Calculated properties

Within r2SCAN, the ZnO(000-1)–Mo3Si interface is found to have an interface energy of -0.47 J/m².
the GaP(110)–HfC interface was studied in r2SCAN, where its interface energy equals 1.07 J/m².
PdBi2 on 4H-SiC(0001) was studied in r2SCAN, where its interface energy equals 1.53 J/m².
Within r2SCAN, the ZnS(001)–Yb3Si5 interface is found to have an interface energy of -0.566 J/m².
Within r2SCAN, the ZnS(110)–TaSi2 interface is found to have an interface energy of 1.45 J/m².
Ni2Si on Si(111), with segregated Zn was studied in r2SCAN, where its interface energy equals 0.51 J/m².
the O-terminated diamond(111)–TaC interface was studied in r2SCAN, where its interface energy equals -4.59 J/m².
SrVO3 on AlGaN2(0001) was studied in r2SCAN, where its interface energy equals -0.86 J/m².
the F-terminated diamond(100)–LaGe interface was studied in r2SCAN, where its interface energy equals -3.17 J/m².
Within r2SCAN, the AlN(0001)–LaZn5 interface is found to have an interface energy of 1.73 J/m².
Within r2SCAN, LaGa2 on InGaAs2(110) is found to have an interface energy of 0.13 J/m².
Ta2Si on Si(001) was studied in r2SCAN, where its interface energy equals 1.51 J/m².